crystal & space group & system & theory & remark & result & measured \\
\hline
ZnO (zinc oxide) & P6$_3$mc, no. 186 & temp. 300 K & r²SCAN & - & lattice component of thermal conductivity (κ$_l$) 32 W/m-K; k$_L$ (no isotope scattering) 35 W/m-K; phonon thermal conductivity κ$_{ph}$ in grains of size 100 nm 17 W/m-K; lattice thermal diffusivity 11 mm²/s; volumetric heat capacity at constant volume 2.81 MJ/(m³ K); heat-capacity-weighted anharmonic linewidth (% of frequency) 0.73 & ZnO (wurtzite, P63mc): thermal conductivity = 60 W/(m K) (300 K) \\
Tl$_2$SnCl$_6$ (thallium hexachlorostannate) & Fm$\bar{3}$m, no. 225 & - & r2SCAN+rVV10 & - & modulus of elasticity in shear 11.6 GPa; Young's modulus 29.7 GPa; negative ratio of transverse to axial strain 0.28; ρ 5.11 g cm⁻³; bulk modulus 22.9 GPa; Ranganathan–Ostoja-Starzewski anisotropy index 0.61 & - \\
Na$_2$AlInH$_8$ & Amm2, no. 38 & - & PET-OMat-S (machine-learned potential) & - & atomic volume 14.5 A^3/atom & - \\
ZnP & Pbca, no. 61 & - & r2SCAN with spin–orbit coupling & The undoped crystal's own electrons and holes change the coefficient by 10 μV/K or more up to 10¹⁸ per cm³ at 900 K, and the second set's often at heavier doping and lower temperature too. Those values hang on the gap, and on giving electrons and holes the same relaxation time. r2SCAN usually makes a gap too narrow. HSE06 gives these bands a gap of 1.41 eV & 600 K intrinsic carrier concentration 2.7e+15 per cm³; 900 K intrinsic carrier concentration 1.6e+17 per cm³ & - \\
MgHfPt$_2$ & Cmcm, no. 63 & - & r²SCAN & - & density of states at the Fermi level with spin-orbit coupling 0.49 per eV per atom; SOC-corrected cohesive energy 5.52 eV/atom & - \\
Mn2Pd3Au6 & C2/m & (001) surface, 9.8 Å film & LDA & - & electronic density of states near the Fermi level (within about 0.2 eV) 0.441 states/eV per atom; spin polarization P close to the Fermi level -20.43 %; maximum local spin moment 3.963 μB & - \\
Ba(NO3)Cl & Pnma & K on Ba's site, in equilibrium with the phases into which the crystal would decompose & r2SCAN with HSE06 band edges & further charges may be stable & ΔH$_f$ (E$_F$ = E$_{VBM}$ + E$_g$/2) 1.08 eV & - \\
LuCu2O4 & C2/c & (110) surface, ending in half a plane of Cu over LuO & r²SCAN & - & local moment on the copper atoms nearest the surface 0.32 μB & - \\